Computed values

With SevenNet-l3i5 (machine-learned potential), we obtain for Gd3O (space group P6322) a volume of the conventional unit cell of 179.1 Å³, a number of atoms in the cell of 8 and a volume per atom of 22.39 Å³.

With MACE-MPA-0 (machine-learned potential), we obtain for Al3GaO6 (space group R3) a unit cell volume (hexagonal axes) of 270.9 Å³ and a number of formula units Z of 3.

Calculations on Ga3NAs2 (space group Imm2) with r²SCAN yield a unit cell volume (12 atoms) of 219.6 Å³ and a volume per atom of 18.30 Å³.

Calculations on PtAu$_3$Ga$_8$ (space group Pm$\bar{3}$m) with r²SCAN yield a cell volume (12 atoms) of 223.2 Å³.

Calculations on Ta$_3$Nb$_2$CrC$_6$ (space group P3m1) with PET-OMat-S (machine-learned potential) yield a unit cell volume of 130.9 Å³, a number of atoms in the cell of 12 and a volume per atom of 10.91 Å³.

With r²SCAN, we obtain for Na₂CeCu₂S₄ (sodium cerium copper sulfide) (space group No. 12) a unit cell volume of 363.4 Å³, a number of formula units Z of 2 and a volume per atom of 20.19 Å³.

With r²SCAN, we obtain for Sr12Ga8Al6O32Te (space group I-4) a conventional cell volume of 1961 Å³ and a number of atoms in the cell of 118.

Calculations on CsKZnI$_4$ (space group P2$_1$/m) with r2SCAN+rVV10 yield a cell volume (Z = 2) of 591.5 Å³ and a volume per atom of 42.25 Å³.

Calculations on CrNi$_4$ (space group I4/m) with PET-OMat-S (machine-learned potential) yield a unit cell volume of 107.9 Å³, a number of formula units Z of 2 and a volume per atom of 10.79 Å³.

Calculations on LiOH·H$_2$O (space group Cm) with r2SCAN+D4 yield a cell volume V (Z = 2) of 99.84 Å³.

With PBEsol, we obtain for BaBrI (space group P$\bar{6}$2m) a unit-cell volume (9 atoms) of 319.8 Å³ and a volume per atom of 35.53 Å³.

Calculations on Fe (space group I4/mmm) with r²SCAN yield a volume of the unit cell of 22.71 Å³ and a number of atoms in the cell of 2.

With r2SCAN+rVV10, we obtain for tetragonal InTe a conventional cell volume (16 atoms) of 512.8 Å³.

Calculations on Zr$_4$BN$_2$ (space group C2/m) with r²SCAN yield a conventional cell volume of 207.3 Å³ and a number of atoms in the cell of 14.

With HSE06, we obtain for Bi$_8$In$_3$RuTa$_4$O$_{27}$F (space group P1) a conventional cell volume of 630.1 Å³, a number of formula units Z of 1 and a volume per atom of 14.32 Å³.

Calculations on K2CoPd2O6 (space group C2/m) with r2SCAN+U yield a volume of the conventional unit cell (Z = 2) of 298.8 Å³.